With rev-vdW-DF2, we obtain for tetragonal Ge2W (I4/mmm, No. 139) a unit cell volume of 93.88 Å³ and a number of atoms in the cell of 6.
Calculations on tetragonal Ni3Co3In2C2 (P-4m2, No. 115) with PET-OMat-S (machine-learned potential) yield a unit cell volume of 114.3 Å³ and a number of atoms in the cell of 10.
With MACE-MPA-0 (machine-learned potential), we obtain for La3InO (P4/mmm) a unit cell volume (5 atoms) of 129.2 Å³.
Calculations on AgCu7 (P4/mmm) with r2SCAN+SOC yield a unit cell volume of 97.65 Å³ and a number of atoms in the cell of 8.
With rev-vdW-DF2, we obtain for orthorhombic SnGeS2 (Pmc21, No. 26) a unit-cell volume (8 atoms) of 181.8 Å³.
With r2SCAN+rVV10, we obtain for ZrTi3N4O2 (Cm) a unit cell volume (20 atoms) of 229.6 Å³.
Calculations on ZrGeO4 (I41/amd) with DFT-PBEsol yield a cell volume (Z = 4) of 281.8 Å³.
With GFN1-xTB (tight binding), we obtain for trigonal AlGa2P3 (P3m1, No. 156) a unit cell volume of 132.7 Å³, a number of atoms in the cell of 6 and a volume per atom of 22.12 Å³.
With PET-MAD-S 1.6 (machine-learned potential), we obtain for orthorhombic V5Si (Cmmm, No. 65) a cell volume V (12 atoms) of 158.0 Å³.
With MACE-MPA-0 (machine-learned potential), we obtain for bcc In a unit-cell volume (2 atoms) of 54.99 Å³.
Calculations on monoclinic MgPbCa2Te4 (P2/m, No. 10) with r2SCAN+rVV10 yield a volume of the conventional unit cell (8 atoms) of 250.4 Å³.
Calculations on trigonal Be2HfC2 (P-3m1, No. 164) with DFT-r2SCAN yield a cell volume of 45.90 Å³ and a number of atoms in the cell of 5.
With PBE+D3(BJ), we obtain for Ti3ReS8 (Pmm2) a cell volume of 214.4 Å³, a number of atoms in the cell of 12 and a volume per atom of 17.86 Å³.
With DFT-HSE06, we obtain for rhombohedral Mg5S4Se (R3m, No. 160) a cell volume V (hexagonal axes) of 702.0 Å³ and a number of formula units Z of 3.
Calculations on orthorhombic Ga3PdCa2 (Fmmm, No. 69) with PET-OMat-S (machine-learned potential) yield a conventional cell volume (Z = 8) of 1033 Å³.
With HISS, we obtain for Ta2Mn (P21/m) a cell volume V of 94.22 Å³ and a number of formula units Z of 2.
Calculations on cubic AlMo6Ge (Pm-3, No. 200) with MS1 yield a unit cell volume of 120.0 Å³ and a number of atoms in the cell of 8.
With PET-MAD-S 1.6 (machine-learned potential), we obtain for triclinic MoTaTi2C3 (P-1, No. 2) a conventional cell volume of 165.2 Å³ and a number of atoms in the cell of 14.
With r2SCAN+rVV10, we obtain for triclinic ZrHPO4F2 (P-1, No. 2) a unit cell volume (18 atoms) of 233.3 Å³ and a volume per atom of 12.96 Å³.
Calculations on InGa3Sb3As (Amm2) with PBE+D3(BJ) yield a unit cell volume (16 atoms) of 465.9 Å³.
With r2SCAN+rVV10, we obtain for trigonal Sn3AgPt2Zr2Tm (P3m1, No. 156) a cell volume of 199.4 Å³ and a number of atoms in the cell of 9.
Calculations on orthorhombic Zn4S3Te (Amm2, No. 38) with r2SCAN+D3(BJ) yield a volume of the unit cell of 338.6 Å³, a number of atoms in the cell of 16 and a volume per atom of 21.16 Å³.
With r2SCAN+rVV10, we obtain for beta-Li3AsO4 a volume of the conventional unit cell of 163.7 Å³ and a number of formula units Z of 2.
Calculations on rhombohedral CuAg4Cl5 (R3m, No. 160) with DFT-PBEsol yield a volume of the conventional unit cell (hexagonal axes, 30 atoms) of 704.5 Å³.
Calculations on orthorhombic C6ON2S4F (Cmc21, No. 36) with r2SCAN+rVV10 yield a volume of the unit cell (Z = 4) of 766.6 Å³.
Calculations on monoclinic MoCoSrN3 (P21/c, No. 14) with r2SCAN+rVV10 yield a unit cell volume of 354.5 Å³ and a number of formula units Z of 4.
Calculations on AgC2N3 (Pnma) with DFT-PBEsol yield a unit cell volume (24 atoms) of 364.2 Å³ and a volume per atom of 15.17 Å³.
With DFT-PBEsol, we obtain for monoclinic Mo2V4N3 (C2, No. 5) a conventional cell volume (Z = 2) of 194.4 Å³ and a volume per atom of 10.80 Å³.
Calculations on orthorhombic AlAgTeSe (I212121, No. 24) with SCAN yield a unit cell volume (Z = 4) of 436.1 Å³.
Calculations on orthorhombic ULaRbS4 (Imma, No. 74) with r2SCAN+rVV10 yield a unit-cell volume of 906.6 Å³ and a number of atoms in the cell of 28.
With DFT-PBEsol, we obtain for 2H-SiGe a unit cell volume of 85.81 Å³ and a number of formula units Z of 2.
With r2SCAN+rVV10, we obtain for Hg7Cd4PdTe8S4 (P1) a unit cell volume of 734.4 Å³ and a number of atoms in the cell of 24.